Simulation summary

Q: What does DFT-r2SCAN give for tetragonal AgAlSnS4 (space group I-4)?
A: The elastic constant (C11) is 50.8 GPa, the elastic constant (C12) is 21.3 GPa, the elastic constant (C13) is 32.3 GPa, the elastic constant (C33) is 49.7 GPa, the elastic constant (C44) is 24.9 GPa and the elastic constant (C66) is 20.6 GPa.

Q: What does DFT-r2SCAN give for monoclinic Mg2Pt2Al3 (space group C2/m)?
A: The elastic constant (C44) is 89.0 GPa, the elastic constant (C55) is 57.2 GPa, the elastic constant (C66) is 48.2 GPa, the elastic constant (C15) is 1.1 GPa, the elastic constant (C25) is -1.1 GPa and the elastic constant (C35) is 47.5 GPa.

Task: estimate the r²SCAN+U result for tetragonal Ba2ZrMoO6 (space group I4/mmm).
Answer: elastic constant (C11) 311 GPa, elastic constant (C12) 120 GPa, elastic constant (C13) 86.0 GPa, elastic constant (C33) 313 GPa, elastic constant (C44) 61.9 GPa and elastic constant (C66) 126 GPa

Q: What does DFT-r2SCAN give for monoclinic CaCuGa (space group C2/m)?
A: The elastic constant (C11) is 91.8 GPa, the elastic constant (C12) is 30.5 GPa, the elastic constant (C13) is 41.1 GPa, the elastic constant (C22) is 135 GPa, the elastic constant (C23) is 35.9 GPa and the elastic constant (C33) is 102 GPa.

Task: estimate the DFT-r2SCAN result for tetragonal CaMgIn5 (space group P4/mmm).
Answer: elastic constant (C11) 66.5 GPa, elastic constant (C12) 15.6 GPa, elastic constant (C13) 35.2 GPa, elastic constant (C33) 60.3 GPa, elastic constant (C44) 21.4 GPa and elastic constant (C66) 10.9 GPa

Task: estimate the r²SCAN+U result for monoclinic KV(SO4)2 (space group C2/m).
Answer: elastic constant (C46) -0.3 GPa

Task: estimate the r²SCAN+rVV10 result for tetragonal La2Sc2Bi2P (space group I4/mmm).
Answer: elastic constant (C11) 150 GPa, elastic constant (C12) 25.8 GPa, elastic constant (C13) 20.2 GPa, elastic constant (C33) 147 GPa, elastic constant (C44) 17.9 GPa and elastic constant (C66) 37.7 GPa

Q: What does DFT-r2SCAN give for monoclinic Co2Ni8Pt (space group C2/m)?
A: The elastic constant (C11) is 369 GPa, the elastic constant (C12) is 184 GPa, the elastic constant (C13) is 118 GPa, the elastic constant (C22) is 296 GPa, the elastic constant (C23) is 193 GPa and the elastic constant (C33) is 364 GPa.

Task: estimate the DFT-r2SCAN result for triclinic La3MgIr (space group P-1).
Answer: elastic constant (C24) 0.5 GPa, elastic constant (C25) 5.2 GPa, elastic constant (C26) 11.2 GPa, elastic constant (C34) -0.4 GPa, elastic constant (C35) 8.8 GPa and elastic constant (C36) 7.3 GPa

Q: What does DFT-r2SCAN give for Pd8Sb2As (space group C2/m)?
A: The elastic constant (C11) is 191 GPa, the elastic constant (C12) is 112 GPa, the elastic constant (C13) is 111 GPa, the elastic constant (C22) is 219 GPa, the elastic constant (C23) is 149 GPa and the elastic constant (C33) is 183 GPa.

Task: estimate the DFT-r2SCAN result for orthorhombic Sr2Mg2In3 (space group Cmcm).
Answer: elastic constant (C44) 21.8 GPa, elastic constant (C55) 31.8 GPa and elastic constant (C66) 18.9 GPa

Q: What does DFT-r2SCAN give for tetragonal Ta4CuGa (space group I422)?
A: The elastic constant (C11) is 326 GPa, the elastic constant (C12) is 162 GPa, the elastic constant (C13) is 133 GPa, the elastic constant (C33) is 378 GPa, the elastic constant (C44) is 129 GPa and the elastic constant (C66) is 126 GPa.